Computed values

* orthorhombic Ti2GeO2 in Pmmn: PBEsol unit cell volume (Z = 6) 343.2 Å³
* cubic ordered Mg1.75Cd0.25Si in P-43m: PET-OMat-S (machine-learned potential) unit cell volume 258.7 Å³, number of atoms in the cell 12
* orthorhombic BiNbTi6 in Amm2: HSE06 unit cell volume (16 atoms) 287.3 Å³
* tetragonal SrLi2GeS4 in I-42m: PET-OMAD-S (machine-learned potential) unit cell volume 326.1 Å³, number of formula units Z 2
* hawleyite (CdS): HSE06 unit cell volume 203.9 Å³, number of formula units Z 4, volume per atom 25.49 Å³
* rhombohedral Ac4LiAsTe4 in R-3m: r2SCAN unit cell volume (hexagonal axes, 30 atoms) 1062 Å³, volume per atom 35.39 Å³
* CH2N2 in Fdd2: PBEsol unit cell volume (Z = 8) 216.8 Å³
* monoclinic MoW4Ta in Pm: r2SCAN unit cell volume (6 atoms) 96.80 Å³